Calculated properties

formula	space group	method	result
ScRu2Sn2	Pmmn	DFT (r2SCAN)	interband ε2 at 0.5 eV 58; interband ε2 at 0.75 eV 45; interband ε2 at 1 eV 29; interband ε2 at 1.25 eV 22; interband ε2 at 1.5 eV 18; interband ε2 at 2 eV 16
YPtZn	Cmcm	DFT (r2SCAN)	interband ε2 at 0.5 eV 38; interband ε2 at 0.75 eV 37; interband ε2 at 1 eV 29; interband ε2 at 1.25 eV 24; interband ε2 at 1.5 eV 18; interband ε2 at 2 eV 13
ZrTaFe2	P4/mmm	DFT (r2SCAN)	interband ε2 at 0.5 eV 70; interband ε2 at 0.75 eV 39; interband ε2 at 1 eV 31; interband ε2 at 1.25 eV 29; interband ε2 at 1.5 eV 26; interband ε2 at 2 eV 26
Zr2Ti5Co2Rh	P4/mbm	DFT (r2SCAN)	interband ε2 at 3 eV 21; interband ε2 at 5 eV 9.3
Ru2Al3	I4/mmm	DFT (r2SCAN)	interband ε2 at 3 eV 12; interband ε2 at 5 eV 8.2
Cu4Sn2S5	R-3m	DFT (r2SCAN)	interband ε2 at 3 eV 16; interband ε2 at 5 eV 8.8
YRh2In	P4/mmm	DFT (r2SCAN)	interband ε2 at 3 eV 9.2; interband ε2 at 5 eV 12
SrAg2Sn2	C2/m	DFT (r2SCAN)	interband ε2 at 3 eV 11; interband ε2 at 5 eV 5.5
CrPt6Al	P4/mmm	DFT (r2SCAN)	interband ε2 at 3 eV 16; interband ε2 at 5 eV 6.5
C15b PrMgNi4	-	DFT (r2SCAN)	interband ε2 at 3 eV 11; interband ε2 at 5 eV 10
SrCu8P4	I4/m	DFT (r2SCAN)	interband ε2 at 3 eV 14; interband ε2 at 5 eV 6.8
ScMgSi	I4/mmm	DFT (r2SCAN)	interband ε2 at 3 eV 14; interband ε2 at 5 eV 11